First-principles data

hexagonal RhSnU in P$\bar{6}$2m, hexagonal; r2SCAN; 5s orbital population per Sn atom (occupied states): 1.2; E$_F$-referenced center of mass of the occupied Sn 5s partial DOS: -7.95 eV; 5p orbital population per Sn atom (occupied states): 2.5; E$_F$-referenced center of mass of the occupied Sn 5p partial DOS: -3.08 eV
beta-MnO$_5$Te$_2$; r2SCAN+U; bulk modulus B$_0$: 59 GPa
triclinic C$_9$H$_{18}$Cu$_2$N$_7$ in P$\bar{1}$, triclinic; r2SCAN+rVV10; E above hull: 182 meV per atom; atomisation energy per atom: 4.32 eV atom⁻¹; density: 1.78 g/cm³
tetragonal FeNaP in P4/nmm, tetragonal, under 3 GPa pressure; rSCAN; electronic DOS in a window of about ±0.2 eV centered on the Fermi energy: 0.376 states/eV per atom
tetragonal Ir$_2$Mg$_2$TiVZn$_2$ in P$\bar{4}$m2, tetragonal; rev-vdW-DF2; formation energy from the elements: -0.4 eV atom⁻¹
monoclinic Au$_3$Pd$_2$Sn$_2$ in C2/m, monoclinic; r2SCAN; average Bader volume of Pd: 17.4 Å3; average Bader volume of Au: 19.5 Å3; average Bader volume of Sn: 17.4 Å3
cubic KO$_3$Sb in Fd$\bar{3}$m, cubic, 300 K; r2SCAN; κ$_{lat}$: 3.3 W/m-K; κ$_L$ (isotopically pure): 3.3 W/m-K; phonon thermal conductivity for a grain size of 100 nm: 2.9 W/m-K; lattice thermal diffusivity (D$_{lat}$): 1.5 mm²/s; volumetric heat capacity at constant volume: 2.23 MJ/(m³ K); specific-heat-weighted anharmonic phonon linewidth in percent of frequency: 2.9
hexagonal Al$_3$Ga$_2$Mg$_3$Pd in P$\bar{6}$2m, hexagonal; PET-MAD-S 1.6 (machine-learned potential); VRH shear modulus G: 29.26 GPa; Hill-averaged Young's modulus: 76.91 GPa; elastic stiffness constant C$_{11}$: 107.1 GPa; elastic stiffness constant C$_{12}$: 36.23 GPa; elastic stiffness constant C$_{13}$: 61.60 GPa; elastic stiffness constant C$_{33}$: 89.44 GPa
tetragonal AuCa$_2$Sb in P4/mmm, tetragonal; r2SCAN+rVV10; abs(C$_Q$) for Sb: 87.8 MHz; highest ν$_{NQR}$(Sb): 26.3 MHz
zinc-blende GeSi, complex of a phosphorus substitutional on silicon and a missing silicon atom, ordered alloy phase; HSE06 (remark: P_Si–v_Si(-1) can rearrange into a lower defect; P_Si–v_Si can rearrange into a lower defect; P_Si(+1) can rearrange into a lower defect); E$_{bind}$ (positive means attraction) for E$_F$ at midgap: 0.47 eV
orthorhombic Al$_4$Co$_2$CuNi in Pmm2, orthorhombic; MACE-MPA-0 (machine-learned potential); formation energy from the elements: -0.5 eV atom⁻¹
tetragonal BiGd$_2$O$_2$ in I4/mmm, tetragonal, chromium dissolved at low concentration; r2SCAN (remark: it replaces Bi; with a chemical potential of -1.4 eV for the replaced atom); solution energy E$_{sol}$ (elemental solute reference): 1.10 eV